First-principles data

r2SCAN + SOC predicts that holes in the valence band of SrBiO₂(NO₃) (Cm) has a Seebeck coefficient S at T = 900 K and doping concentration 1e+18 cm⁻³ of 737 μV/K, a Seebeck coefficient S at T = 900 K and doping concentration 1e+19 cm⁻³ of 539 μV/K, a Seebeck coefficient S at T = 900 K and doping concentration 1e+20 cm⁻³ of 342 μV/K and a Seebeck coefficient S at T = 900 K and doping concentration 1e+21 cm⁻³ of 152 μV/K. HSE06 + SOC gives electrons in SrZrF6 (Cmme) (remark: The electrons are so heavy that they may hop rather than move in bands, which the calculation assumes) a Seebeck coefficient S at T = 900 K and doping concentration 1e+18 cm⁻³ of -835 μV/K, a Seebeck coefficient S at T = 900 K and doping concentration 1e+19 cm⁻³ of -636 μV/K, a Seebeck coefficient S at T = 900 K and doping concentration 1e+20 cm⁻³ of -438 μV/K and a Seebeck coefficient S at T = 900 K and doping concentration 1e+21 cm⁻³ of -238 μV/K. HSE06 + SOC gives holes in the valence band of columbite TiO₂ a Seebeck coefficient S at T = 900 K and doping concentration 1e+18 cm⁻³ of 821 μV/K, a Seebeck coefficient S at T = 900 K and doping concentration 1e+19 cm⁻³ of 623 μV/K, a Seebeck coefficient S at T = 900 K and doping concentration 1e+20 cm⁻³ of 426 μV/K and a Seebeck coefficient S at T = 900 K and doping concentration 1e+21 cm⁻³ of 242 μV/K. HSE06 + SOC gives electron transport in YAgSn₂Se₄ (P2/m) a Seebeck coefficient S at T = 900 K and doping concentration 1e+18 cm⁻³ of -448 μV/K, a Seebeck coefficient S at T = 900 K and doping concentration 1e+19 cm⁻³ of -475 μV/K, a Seebeck coefficient S at T = 900 K and doping concentration 1e+20 cm⁻³ of -292 μV/K and a Seebeck coefficient S at T = 900 K and doping concentration 1e+21 cm⁻³ of -136 μV/K.